Simulation summary

Formula & Space group & Method & Computed least direct gap [eV] \\
\hline
CsKS & F-43m & hybrid DFT (HSE06) & 3.82 \\